Calculated properties

Formula	Symmetry	Functional	Conventional cell volume (Z = 4) [Å³]	Volume per atom [Å³]
D024 ZrPd3	P63/mmc	r2SCAN	256.2	16.01